DFT results

BaMgSF2 [P4mm] was studied in MS2, where its cell volume V equals 93.15 Å³ and its number of atoms in the cell equals 5.

Within PET-OMat-S (machine-learned potential), CdMgCs2P2 [P-4m2] is found to have a unit cell volume of 183.1 Å³ and a number of atoms in the cell of 6.

Within PET-OMAD-S (machine-learned potential), Al4PAs3 [R3m] is found to have a unit-cell volume (hexagonal axes) of 534.1 Å³, a number of formula units Z of 3 and a volume per atom of 22.25 Å³.

BiBa6B3S12 [P2_1/c] was studied in rVV10, where its unit cell volume (88 atoms) equals 2280 Å³.

Within MS2, Mo3Zn2O8 [P6_3mc] is found to have a unit-cell volume (26 atoms) of 284.4 Å³.

Within r2SCAN+rVV10, PdIrSb6 [C2/m] is found to have a cell volume (32 atoms) of 824.6 Å³.

C2N2Se [Cmce] was studied in r2SCAN+D3(BJ), where its unit cell volume equals 817.3 Å³ and its number of formula units Z equals 8.

beta-Ga2Se3 [Cc] was studied in LDA, where its conventional cell volume (Z = 4) equals 469.7 Å³.

Ti3ZrN4 [Cmmm] was studied in MACE-MPA-0 (machine-learned potential), where its unit cell volume (16 atoms) equals 164.4 Å³.

rock-salt CsH was studied in PET-OMATPES (a learned potential that was trained on r2SCAN), at its own relaxed structure and not DFT's, where its conventional cell volume equals 261.3 Å³ and its number of atoms in the cell equals 8.

RuPt3SiGe3 [Pm] was studied in r²SCAN, where its volume of the unit cell equals 125.3 Å³ and its number of formula units Z equals 1.

Within MACE-MPA-0 (machine-learned potential), NbTaN2 [Imm2] is found to have a unit cell volume of 87.33 Å³ and a number of formula units Z of 2.

Within r²SCAN, Hf2N2Se [P6_3/mmc] is found to have a unit-cell volume of 148.1 Å³ and a number of atoms in the cell of 10.

Within r2SCAN+rVV10, Al3DyCl12 [P3_112] is found to have a unit cell volume (48 atoms) of 1415 Å³.

Ni5B3 [P4/ncc] was studied in r²SCAN, where its cell volume equals 273.6 Å³, its number of formula units Z equals 4 and its volume per atom equals 8.550 Å³.

Within MACE-MPA-0 (machine-learned potential), AgKO2 [P2_1/c] is found to have a unit cell volume of 131.3 Å³ and a number of atoms in the cell of 8.

Within optB86b-vdW, Zn3Pt [P6_3/mmc] is found to have a unit cell volume (Z = 2) of 113.8 Å³.

Within r²SCAN, double perovskite AgKCs2F6 is found to have a volume of the unit cell of 780.8 Å³ and a number of atoms in the cell of 40.

Within r²SCAN, Rh2ScSb2 [Pmmn] is found to have a volume of the unit cell of 196.0 Å³ and a number of atoms in the cell of 10.

Within r²SCAN, Sn2Ca [R-3m] is found to have a unit cell volume (hexagonal axes, 9 atoms) of 284.0 Å³.

Tm2Sn2O7 [Fd-3m] was studied in r²SCAN, where its cell volume V (88 atoms) equals 1092 Å³ and its volume per atom equals 12.41 Å³.

anti-CdI2-type Ti2O was studied in AM05, where its unit-cell volume (Z = 1) equals 35.69 Å³ and its volume per atom equals 11.90 Å³.

Within r2SCAN+rVV10, HoGa3 [P63/mmc] is found to have a cell volume V (16 atoms) of 294.4 Å³.

ScSrSi4N7 [P6_3mc] was studied in r²SCAN, where its volume of the conventional unit cell (Z = 2) equals 289.4 Å³.